PBEsol gives FeAl2 [Fmmm, orthorhombic] a calculated bandgap energy of 0.0 eV.

r2SCAN with HSE06 band edges predicts that the calcium self-interstitial (Ca_i) in Ca6HfO8 [Fm-3m, cubic] (in the growth that favours it most) (remark: further charges may be stable) has an E_form at the VBM (q = +2) of -8.21 eV.

MACE-MPA-0 (machine-learned potential) predicts that a neutral europium-on-bismuth antisite (Eu_Bi) in EuBi2O4Br [P4/mmm, tetragonal] (32-atom cell, from the pure elements) has a ΔE_f of -3.6 eV.

r2SCAN+rVV10 predicts that Ba4Te3 [R-3m] has a Ba–Te nearest-neighbor distance of 3.46 angstrom.